Computed values

compound	symmetry	functional	plasma energy [eV]	RMS Fermi velocity [×10⁵ m/s]	ρλ [×10⁻¹⁶ Ω m²]	lowest Drude plasma frequency [eV]	largest intraband plasma frequency [eV]	product of resistivity and electron mean free path along the most favourable axis [×10⁻¹⁶ Ω m²]
La3Ge	No. 62	r²SCAN	1.39	2.14	59.5	1.23	1.47	52.5
TiCu6Al6	Immm	r²SCAN	3.80	5.49	20.1	3.24	4.55	14.1